DFT-r2SCAN run on Al5CoPt4 (P4/mmm) (remark: another spin order may be lower) finished: magnetic moment = 0.88 μB per formula unit
DFT-PBE run on cubic tantalum carbide finished: total magnetic moment = 0.00 μB per formula unit